Simulation summary

- MnRh₂SeO₈ (space group P2/m): hybrid DFT (HSE06) (remark: another spin order may be lower) total magnetic moment 2.98 μB/formula unit
- La3Cu3As4 (space group I-43d): DFT (r2SCAN) total magnetic moment 0.00 μB per formula unit
- SrBi₂O₄ (space group I4/mmm): r2SCAN+rVV10 magnetic moment per formula unit 0.00 μB
- BiInTe (space group P3̄m1): vdW-DF-cx net magnetic moment 0.00 μB/formula unit
- Heusler Ru₂MnGa (space group Fm3̄m): DFT (LDA) (remark: in its own antiferromagnetic order) total spin moment 0.00 μB/formula unit
- TiCr₃Ge₂C₂ (space group P3m1): DFT (r2SCAN) total magnetic moment 1.81 μB per formula unit
- CsNa2Ba2H5Br2 (space group I4/mmm): DFT (r2SCAN) net magnetic moment 0.00 μB/formula unit
- LiCu₂O₃ (space group C2/m): DFT (r2SCAN) magnetic moment per formula unit 0.00 μB
- rhombohedral Y₂Fe₁₇: DFT (r2SCAN) total magnetic moment per formula unit 42.98 μB
- CaZrO₂ (space group P6₃/mmc): DFT (PBE) total spin moment per formula unit 0.00 μB
- Fe5O8 (space group Pmna): r2SCAN+U total magnetic moment 4.00 μB/formula unit
- La₂CuGaO₆ (space group P2₁/c): DFT (r2SCAN) net magnetic moment 0.00 μB/formula unit
- Ge₃(PO₄)Cl₃ (space group R3): r2SCAN+rVV10 magnetic moment 0.00 μB/formula unit
- Cu₂Mn₅O₁₂ (space group P1̄): DFT (PBE) total magnetic moment 3.00 μB per formula unit
- Cs2CrO3 (space group Cmce): PBE+U net magnetic moment 0.00 μB per formula unit
- NiCoSnS₄ (space group P2₁): r2SCAN+rVV10 net magnetic moment 1.00 μB/formula unit
- Na₄Cu₁₀S₉ (space group P3m1): DFT (r2SCAN) (remark: the magnetic order is undecided) magnetic moment 0.00 μB per formula unit
- La₄PtBr₅ (space group P1̄): r2SCAN+rVV10 net magnetic moment 0.00 μB/formula unit
- FeAl3O6 (space group R3): DFT (r2SCAN) magnetic moment 0.00 μB/formula unit
- Y₂Pt (space group Pnma): DFT (r2SCAN) total spin moment 0.00 μB/formula unit
- K₅LiPb₃I₁₂ (space group P2/m): HSEsol total magnetic moment 0.00 μB/formula unit
- Cd₃(OH)₂Cl₄ (space group P3m1): HSE06+D3 magnetic moment 0.00 μB/formula unit
- FeS (space group Pnnm): DFT (r2SCAN) total magnetic moment 0.00 μB per formula unit
- ZnAlON (space group Pmc2₁): DFT (r2SCAN) total spin moment per formula unit 0.00 μB